tetragonal Co₂RhZr₃ [P4/mmm] by r²SCAN (remark: metallic, and in good metals electrons carry most of the heat) => ratio of bulk modulus to shear modulus 2.53, longitudinal wave velocity 5.28 km s⁻¹, transverse elastic wave velocity v_t 2.69 km s⁻¹, average sound speed v_avg 3.01 km s⁻¹, characteristic Debye temperature Θ 349 K, κ_L,min 0.90 W/(m K)
LiAuS [Fddd] by r²SCAN => ratio of bulk modulus to shear modulus 3.37, longitudinal wave velocity 2.96 km s⁻¹, transverse elastic wave velocity v_t 1.37 km s⁻¹, average sound speed v_avg 1.54 km s⁻¹, characteristic Debye temperature Θ 172 K, κ_L,min 0.44 W/(m K)
Ca2Os2O7 [C2] by r²SCAN => ratio of bulk modulus to shear modulus 1.90, longitudinal wave velocity 6.35 km s⁻¹, transverse elastic wave velocity v_t 3.53 km s⁻¹, average sound speed v_avg 3.93 km s⁻¹, characteristic Debye temperature Θ 507 K, κ_L,min 1.4 W/(m K)
La2Pd3ZnGe4 [P-4m2] by r²SCAN (remark: metallic, and in good metals electrons carry most of the heat) => ratio of bulk modulus to shear modulus 2.68, longitudinal wave velocity 4.48 km s⁻¹, transverse elastic wave velocity v_t 2.24 km s⁻¹, average sound speed v_avg 2.51 km s⁻¹, characteristic Debye temperature Θ 278 K, κ_L,min 0.69 W/(m K)
LaY2SnC [P4/mmm] by r²SCAN (remark: metallic, and in good metals electrons carry most of the heat) => ratio of bulk modulus to shear modulus 1.39, longitudinal wave velocity 5.08 km s⁻¹, transverse elastic wave velocity v_t 3.08 km s⁻¹, average sound speed v_avg 3.40 km s⁻¹, characteristic Debye temperature Θ 345 K, κ_L,min 0.73 W/(m K)
Na3WN3 [Cc] by r²SCAN => ratio of bulk modulus to shear modulus 1.87, longitudinal wave velocity 4.64 km s⁻¹, transverse elastic wave velocity v_t 2.59 km s⁻¹, average sound speed v_avg 2.88 km s⁻¹, characteristic Debye temperature Θ 347 K, κ_L,min 0.89 W/(m K)
orthorhombic C₃H₇CdNO₆ [Pna2₁] by r²SCAN+rVV10 => ratio of bulk modulus to shear modulus 2.50, longitudinal wave velocity 4.07 km s⁻¹, transverse elastic wave velocity v_t 2.08 km s⁻¹, average sound speed v_avg 2.33 km s⁻¹, characteristic Debye temperature Θ 326 K, κ_L,min 1.0 W/(m K)
tetragonal C₂Pr₂W [P4₂/mnm] by r²SCAN (remark: metallic, and in good metals electrons carry most of the heat) => ratio of bulk modulus to shear modulus 1.89, longitudinal wave velocity 5.01 km s⁻¹, transverse elastic wave velocity v_t 2.79 km s⁻¹, average sound speed v_avg 3.11 km s⁻¹, characteristic Debye temperature Θ 353 K, κ_L,min 0.86 W/(m K)
rhombohedral CrMn₂O₆Ta [R3] by r²SCAN+U => ratio of bulk modulus to shear modulus 2.17, longitudinal wave velocity 6.96 km s⁻¹, transverse elastic wave velocity v_t 3.72 km s⁻¹, average sound speed v_avg 4.15 km s⁻¹, characteristic Debye temperature Θ 557 K, κ_L,min 1.6 W/(m K)
tetragonal ordered Ta₇W₀.₅Mo₀.₅ [P4/mmm] by r²SCAN (remark: metallic, and in good metals electrons carry most of the heat) => ratio of bulk modulus to shear modulus 3.20, longitudinal wave velocity 4.27 km s⁻¹, transverse elastic wave velocity v_t 2.01 km s⁻¹, average sound speed v_avg 2.26 km s⁻¹, characteristic Debye temperature Θ 258 K, κ_L,min 0.68 W/(m K)
tetragonal Ga₃Ir₂Ni [P4/mmm] by r²SCAN (remark: metallic, and in good metals electrons carry most of the heat) => ratio of bulk modulus to shear modulus 3.23, longitudinal wave velocity 4.76 km s⁻¹, transverse elastic wave velocity v_t 2.23 km s⁻¹, average sound speed v_avg 2.51 km s⁻¹, characteristic Debye temperature Θ 316 K, κ_L,min 0.92 W/(m K)
hexagonal Cl₉Cs₃Nb₂ [P6₃/mmc] by r²SCAN+rVV10 => ratio of bulk modulus to shear modulus 1.76, longitudinal wave velocity 2.84 km s⁻¹, transverse elastic wave velocity v_t 1.62 km s⁻¹, average sound speed v_avg 1.80 km s⁻¹, characteristic Debye temperature Θ 174 K, κ_L,min 0.36 W/(m K)
monoclinic N₆Sc₂YZr₃ [C2/m] by r²SCAN (remark: metallic, and in good metals electrons carry most of the heat) => ratio of bulk modulus to shear modulus 1.38, longitudinal wave velocity 8.58 km s⁻¹, transverse elastic wave velocity v_t 5.21 km s⁻¹, average sound speed v_avg 5.76 km s⁻¹, characteristic Debye temperature Θ 745 K, κ_L,min 2.0 W/(m K)
tetragonal AgAu₃Sr₂Zn₄ [P4̄m2] by r²SCAN (remark: metallic, and in good metals electrons carry most of the heat) => ratio of bulk modulus to shear modulus 6.16, longitudinal wave velocity 3.12 km s⁻¹, transverse elastic wave velocity v_t 1.14 km s⁻¹, average sound speed v_avg 1.29 km s⁻¹, characteristic Debye temperature Θ 139 K, κ_L,min 0.39 W/(m K)
tetragonal Rh₄SiZn₂Zr [P4/mmm] by r²SCAN (remark: metallic, and in good metals electrons carry most of the heat) => ratio of bulk modulus to shear modulus 2.55, longitudinal wave velocity 5.71 km s⁻¹, transverse elastic wave velocity v_t 2.90 km s⁻¹, average sound speed v_avg 3.25 km s⁻¹, characteristic Debye temperature Θ 401 K, κ_L,min 1.1 W/(m K)
monoclinic Cu₂In₂S₅Zn [Cm] by r²SCAN => ratio of bulk modulus to shear modulus 2.60, longitudinal wave velocity 4.92 km s⁻¹, transverse elastic wave velocity v_t 2.48 km s⁻¹, average sound speed v_avg 2.78 km s⁻¹, characteristic Debye temperature Θ 301 K, κ_L,min 0.72 W/(m K)
rhombohedral ordered BaTe₀.₅Se₀.₅ [R3̄m] by r²SCAN+rVV10 => ratio of bulk modulus to shear modulus 1.73, longitudinal wave velocity 3.56 km s⁻¹, transverse elastic wave velocity v_t 2.03 km s⁻¹, average sound speed v_avg 2.26 km s⁻¹, characteristic Debye temperature Θ 197 K, κ_L,min 0.37 W/(m K)
tetragonal BBa₂N₃Sr [P4/mmm] by r²SCAN => ratio of bulk modulus to shear modulus 4.20, longitudinal wave velocity 4.16 km s⁻¹, transverse elastic wave velocity v_t 1.77 km s⁻¹, average sound speed v_avg 2.00 km s⁻¹, characteristic Debye temperature Θ 220 K, κ_L,min 0.58 W/(m K)
double perovskite Ba₂BiO₆Y [Fm3̄m] by r²SCAN => ratio of bulk modulus to shear modulus 1.69, longitudinal wave velocity 5.74 km s⁻¹, transverse elastic wave velocity v_t 3.30 km s⁻¹, average sound speed v_avg 3.66 km s⁻¹, characteristic Debye temperature Θ 433 K, κ_L,min 1.1 W/(m K)
RhSeF [P3m1] by r²SCAN+rVV10 => ratio of bulk modulus to shear modulus 1.85, longitudinal wave velocity 3.83 km s⁻¹, transverse elastic wave velocity v_t 2.15 km s⁻¹, average sound speed v_avg 2.39 km s⁻¹, characteristic Debye temperature Θ 282 K, κ_L,min 0.71 W/(m K)
Ba5Pt2In [I4/mcm] by r²SCAN (remark: metallic, and in good metals electrons carry most of the heat) => ratio of bulk modulus to shear modulus 2.59, longitudinal wave velocity 2.48 km s⁻¹, transverse elastic wave velocity v_t 1.25 km s⁻¹, average sound speed v_avg 1.40 km s⁻¹, characteristic Debye temperature Θ 125 K, κ_L,min 0.25 W/(m K)
tetragonal Cu₃Ge₄NiY₂ [P4̄m2] by r²SCAN (remark: metallic, and in good metals electrons carry most of the heat) => ratio of bulk modulus to shear modulus 3.29, longitudinal wave velocity 4.69 km s⁻¹, transverse elastic wave velocity v_t 2.18 km s⁻¹, average sound speed v_avg 2.46 km s⁻¹, characteristic Debye temperature Θ 287 K, κ_L,min 0.78 W/(m K)
Sr2Al3Ge [P-6m2] by r²SCAN (remark: metallic, and in good metals electrons carry most of the heat) => ratio of bulk modulus to shear modulus 1.43, longitudinal wave velocity 5.13 km s⁻¹, transverse elastic wave velocity v_t 3.09 km s⁻¹, average sound speed v_avg 3.41 km s⁻¹, characteristic Debye temperature Θ 339 K, κ_L,min 0.70 W/(m K)
orthorhombic Au₆TiY [Pmm2] by r²SCAN (remark: metallic, and in good metals electrons carry most of the heat) => ratio of bulk modulus to shear modulus 3.36, longitudinal wave velocity 3.51 km s⁻¹, transverse elastic wave velocity v_t 1.62 km s⁻¹, average sound speed v_avg 1.83 km s⁻¹, characteristic Debye temperature Θ 206 K, κ_L,min 0.54 W/(m K)